First-principles data

Within r2SCAN meta-GGA, GaPd4Ba2Sb3 (space group P-4m2) is found to have an E_hull of 36 meV per atom, an energy of cohesion of 3.94 eV atom⁻¹, a density of states at the Fermi energy of 0.56 per eV per atom, a γ_band of 13.2 mJ/(mol K²), a density of 7.95 g/cc and a SOC-corrected formation energy of -0.836 eV atom⁻¹.
Mo4Nb2Ti5 (space group P-1) was studied in r2SCAN meta-GGA, where its E_hull equals 78 meV per atom, its energy of cohesion equals 5.37 eV atom⁻¹, its density of states at the Fermi energy equals 1.20 per eV per atom, its γ_band equals 31.2 mJ/(mol K²) and its density equals 7.38 g/cc.
Within r2SCAN meta-GGA, MgIr4Zn8 (space group I4/mmm) is found to have an E_hull of 50 meV per atom, an energy of cohesion of 3.50 eV atom⁻¹, a density of states at the Fermi energy of 0.29 per eV per atom, a γ_band of 8.8 mJ/(mol K²), a density of 10.88 g/cc and a SOC-corrected formation energy of -0.262 eV atom⁻¹.
Within r2SCAN meta-GGA, Ta3AlB8 (space group P6/mmm) is found to have a lowest q = 0 optical phonon frequency ν_opt (minus sign if imaginary) of 78.89 1/cm, a mean linear thermal expansivity at 300 K of 7.469 10⁻⁶/K, an average Grüneisen parameter at 300 K of 1.970, a constant-pressure heat capacity (Cp) at 300 K of 198.0 J/(mol K) and an entropy at 298.15 K of 189.2 J/(mol K).
Ta62Cu38 metallic glass was studied in r2SCAN meta-GGA (remark: a learned potential made the glass; some cells are partly ordered), where its DOS at E_F equals 0.71 per eV per atom and its Sommerfeld parameter γ without mass enhancement equals 2.0 ×10⁻⁴ k_B/K per atom.
CuPd9Mo2 (space group P4/mmm) was studied in r2SCAN meta-GGA, where its E_hull equals 59 meV per atom, its energy of cohesion equals 4.37 eV atom⁻¹, its density of states at the Fermi energy equals 0.53 per eV per atom, its γ_band equals 15.0 mJ/(mol K²) and its density equals 11.42 g/cc.
Within r2SCAN meta-GGA, Sn2CaSr (space group Pmc21) is found to have an E_hull of 31 meV per atom, an energy of cohesion of 3.34 eV atom⁻¹, a density of states at the Fermi energy of 0.38 per eV per atom, a γ_band of 3.56 mJ/(mol K²), a density of 4.63 g/cc and a SOC-corrected formation energy of -0.743 eV atom⁻¹.
ScDySb (space group P4/nmm) was studied in r2SCAN+rVV10, where its E_hull equals 0.0 meV per atom, its density of states at the Fermi energy equals 0.63 per eV per atom, its γ_band equals 4.44 mJ/(mol K²), its density equals 7.23 g/cc, its total magnetization excluding 4f moments equals 0.33 μB per formula unit and its SOC-corrected formation energy equals -1.020 eV atom⁻¹.
D019 GaFe3 (space group P63/mmc) (biaxially strained by -3% in the (0001) plane) was studied in PBEsol+DMFT, where its Sommerfeld coefficient equals 69.24 mJ/(mol K²).
GaNi3Mg2 (space group R-3m) was studied in r2SCAN meta-GGA, where its E_hull equals 0.0 meV per atom, its energy of cohesion equals 3.70 eV atom⁻¹, its density of states at the Fermi energy equals 0.38 per eV per atom, its γ_band equals 5.34 mJ/(mol K²) and its density equals 6.02 g/cc.
Pb3TlCa4 (space group Im-3m) was studied in r2SCAN, harmonic, at constant volume, where its harmonic heat capacity C_V at 298 K (r2SCAN) equals 195.2 J/(mol K).
Within PBEsol+DMFT, In2NiPd9 (space group P4/mmm) is found to have a Sommerfeld coefficient of 30.35 mJ/(mol K²).
Within DFT (PBEsol), NiK2Cl4 (space group P4/mmm) is found to have an entropy at 298.15 K of 261.66 J/(mol K).
Co2CuSe4 (space group C2/m) was studied in r2SCAN meta-GGA, where its E_hull equals 97 meV per atom, its energy of cohesion equals 3.62 eV atom⁻¹, its density of states at the Fermi energy equals 0.41 per eV per atom, its γ_band equals 6.72 mJ/(mol K²) and its density equals 6.89 g/cc.
Cu5Ni5La2 (space group Pmmm) was studied in r2SCAN meta-GGA, where its E_hull equals 0.0 meV per atom, its energy of cohesion equals 4.43 eV atom⁻¹, its density of states at the Fermi energy equals 0.53 per eV per atom, its γ_band equals 14.9 mJ/(mol K²) and its density equals 8.42 g/cc.
NbSn2S6 (space group P-31m) was studied in PBEsol+DMFT, where its Sommerfeld coefficient equals 6.264 mJ/(mol K²).
AlIn3N4 (space group Cm) was studied in r2SCAN meta-GGA, where its phonon entropy at 50 K equals 12.0 J/(mol K), its phonon entropy at 100 K equals 42.4 J/(mol K), its phonon entropy at 200 K equals 102.4 J/(mol K), its phonon entropy at 298 K equals 155.2 J/(mol K), its phonon entropy at 600 K equals 272.8 J/(mol K) and its phonon entropy at 1000 K equals 369.6 J/(mol K).
AgZnGa5 (space group C2/c) was studied in r2SCAN meta-GGA, where its E_hull equals 134 meV per atom, its energy of cohesion equals 2.53 eV atom⁻¹, its density of states at the Fermi energy equals 0.32 per eV per atom, its γ_band equals 5.32 mJ/(mol K²) and its density equals 6.87 g/cc.
La3Au3Sb4 (space group I-43d) was studied in r2SCAN, harmonic, at constant volume, where its harmonic heat capacity C_V at 298 K (r2SCAN) equals 244 J/(mol K).
Ir8Co (space group I4/mmm) was studied in r2SCAN meta-GGA, where its E_hull equals 25 meV per atom, its energy of cohesion equals 6.83 eV atom⁻¹, its density of states at the Fermi energy equals 0.93 per eV per atom, its γ_band equals 19.80 mJ/(mol K²), its density equals 21.18 g/cc and its SOC-corrected formation energy equals 0.018 eV atom⁻¹.
Sc8C3OSe4 (space group R-3m) was studied in r2SCAN meta-GGA, where its E_hull equals 35 meV per atom, its energy of cohesion equals 5.91 eV atom⁻¹, its density of states at the Fermi energy equals 0.29 per eV per atom, its γ_band equals 11.0 mJ/(mol K²) and its density equals 4.71 g/cc.
Within r2SCAN meta-GGA, Al2La3Sr (space group Pmc21) is found to have an E_hull of 63 meV per atom, an energy of cohesion of 3.72 eV atom⁻¹, a density of states at the Fermi energy of 0.90 per eV per atom, a γ_band of 12.72 mJ/(mol K²) and a density of 4.87 g/cc.
Within r2SCAN meta-GGA, BaRuZn3 (space group Pm-3m) is found to have an E_hull of 27 meV per atom, an energy of cohesion of 2.72 eV atom⁻¹, a density of states at the Fermi energy of 0.35 per eV per atom, a γ_band of 4.15 mJ/(mol K²) and a density of 6.27 g/cc.
Within r2SCAN meta-GGA, Ir3YB2 (space group P6/mmm) is found to have a phonon entropy at 50 K of 23.4 J/(mol K), a phonon entropy at 100 K of 66.0 J/(mol K), a phonon entropy at 200 K of 133.2 J/(mol K), a phonon entropy at 298 K of 182.4 J/(mol K), a phonon entropy at 600 K of 278.4 J/(mol K) and a phonon entropy at 1000 K of 352.8 J/(mol K).
Within r2SCAN meta-GGA, Ga2Cr2V3 (space group C2/m) is found to have an E_hull of 77 meV per atom, an energy of cohesion of 3.94 eV atom⁻¹, a density of states at the Fermi energy of 0.64 per eV per atom, a γ_band of 10.50 mJ/(mol K²) and a density of 6.91 g/cc.
Within PBEsol+DMFT, TiTa2Sr3O9 (space group P-3m1) (-0.8% [11-20] uniaxial strain) is found to have a Sommerfeld coefficient of 12.14 mJ/(mol K²).
IrNi6Mn (space group P4/mmm) was studied in r2SCAN meta-GGA, where its E_hull equals 31 meV per atom, its energy of cohesion equals 4.87 eV atom⁻¹, its density of states at the Fermi energy equals 0.97 per eV per atom, its γ_band equals 18.24 mJ/(mol K²), its density equals 10.81 g/cc and its SOC-corrected formation energy equals -0.091 eV atom⁻¹.
IrAlYO6 (space group P-31c) was studied in r2SCAN meta-GGA, where its constant-volume heat capacity at 50 K equals 20.7 J/(mol K), its constant-volume heat capacity at 100 K equals 57.6 J/(mol K), its constant-volume heat capacity at 200 K equals 122.4 J/(mol K), its constant-volume heat capacity at 298 K equals 162.9 J/(mol K), its constant-volume heat capacity at 600 K equals 205.2 J/(mol K) and its constant-volume heat capacity at 1000 K equals 216.9 J/(mol K).
PdIrSi (space group F-43m) was studied in r2SCAN meta-GGA, where its lowest q = 0 optical phonon frequency ν_opt (minus sign if imaginary) equals 209.7 1/cm, its mean linear thermal expansivity at 300 K equals 6.914 10⁻⁶/K, its average Grüneisen parameter at 300 K equals 1.889, its constant-pressure heat capacity (Cp) at 300 K equals 68.67 J/(mol K) and its entropy at 298.15 K equals 85.29 J/(mol K).
Ta9Pt2S6 (space group P-62m) was studied in r2SCAN meta-GGA, where its E_hull equals 57 meV per atom, its energy of cohesion equals 6.78 eV atom⁻¹, its density of states at the Fermi energy equals 0.35 per eV per atom, its γ_band equals 14.1 mJ/(mol K²), its density equals 11.51 g/cc and its SOC-corrected formation energy equals -0.863 eV atom⁻¹.
Zn5Ag2La (space group Immm) was studied in r2SCAN meta-GGA, where its E_hull equals 88 meV per atom, its energy of cohesion equals 2.31 eV atom⁻¹, its density of states at the Fermi energy equals 0.46 per eV per atom, its γ_band equals 8.56 mJ/(mol K²) and its density equals 7.53 g/cc.
AuRuTa(1 1 0) (space group I4mm) (d_slab = 4.7 Å) was studied in PBEsol+DMFT, where its Sommerfeld coefficient equals 9.267 mJ/(mol K²).